Simulation summary

With r²SCAN, we obtain for half-Heusler MnNiSb (No. 216) a mean phonon frequency (Mn) of 171 cm-1, a mean phonon frequency (Ni) of 196 cm-1 and a mean phonon frequency (Sb) of 141 cm-1.
Calculations on CaTa2O6 (No. 62) with r²SCAN yield a mean phonon frequency (Ca) of 204 cm-1, a mean phonon frequency (Ta) of 179 cm-1 and a mean phonon frequency (O) of 456 cm-1.
Calculations on Li3AlBi2 (No. 72) with r²SCAN yield a mean phonon frequency (Li) of 223 cm-1, a mean phonon frequency (Al) of 233 cm-1 and a mean phonon frequency (Bi) of 67 cm-1.
Calculations on o-MgB12C2 with r²SCAN yield a mean phonon frequency (Mg) of 224 cm-1, a mean phonon frequency (B) of 754 cm-1 and a mean phonon frequency (C) of 733 cm-1.